Ta2Zr4C5 (C2/m) | r2SCAN | volume 13.4 Å³ per atom
Mn5Mg7O12 (P3m1) | r²SCAN+U | mean electron mass 0.55 electron masses
SmLi3Sb2 (P-3m1), substitutional iron on the lithium site, 2d site at (1/3, 2/3, 0.15), at the chemical potential limit minimizing the defect formation energy | r²SCAN with HSE06 band edges (remark: further charges may be stable) | formation energy with Fermi level at valence band top (charge +2) 1.48 eV | formation energy with Fermi level at valence band top (charge +1) 0.95 eV | formation energy with Fermi level at valence band top (charge 0) 0.93 eV | formation energy with Fermi level at valence band top (charge -1) 1.27 eV
FeMnYB2 (I-4m2) | r2SCAN | interband ε2 (3 eV) 12 | interband ε2 (5 eV) 7.4
K3Os2P3 (P21/m) | r2SCAN | permittivity at 633 nm (ε1) 4.4 | permittivity at 633 nm (ε2) 4.7
LaZn/InAlP2(001) interface | r²SCAN with HSE06 band edges (remark: this method failed its lab check) | electron barrier 0.61 eV | hole barrier 1.63 eV
C13H18N2O3 (P21) | r²SCAN+rVV10 | volume 8.8 Å³ per atom
Rh2Ga (I4/mmm) | r2SCAN | interband ε2 (0.5 eV) 66 | interband ε2 (0.75 eV) 46 | interband ε2 (1 eV) 37 | interband ε2 (1.25 eV) 29 | interband ε2 (1.5 eV) 23 | interband ε2 (2 eV) 26
Ti2Na2As2O (I4/mmm) | HSEsol | computed least direct gap 0.57 eV
PdCuTeO6 (C2/c) | r2SCAN | isochoric specific heat at 298 K 0.415 J/(g K)
Y4K2C6Te5 (P-3m1) | r²SCAN+rVV10 | computed band gap 0.00 eV
cubic perovskite barium titanate, electron carriers | HSE06 + SOC | Seebeck coefficient at 600 K (doping 1e+18 per cm³) -704 μV/K | Seebeck coefficient at 600 K (doping 1e+19 per cm³) -506 μV/K | Seebeck coefficient at 600 K (doping 1e+20 per cm³) -311 μV/K | Seebeck coefficient at 600 K (doping 1e+21 per cm³) -134 μV/K
NbMnTe5 (P21/m) | r²SCAN+rVV10 | layer net moment 3.79 μB per formula unit | layer thickness between outermost nuclei 8.34 Å | layer strain when freed -0.7 % | layer spacing in the crystal 9.06 Å | shortest contact between layers 3.77 Å
La2Rh2Pd4B (P4/mmm) | r2SCAN | bulk modulus 140 GPa
VCoCsF6 (P-1) | HSE06 | computed least direct gap 3.62 eV
Cu5As (P-62m) | r2SCAN | width of hyperbolic range 0.00 eV | mean interband ε2 from 800 to 2500 nm 28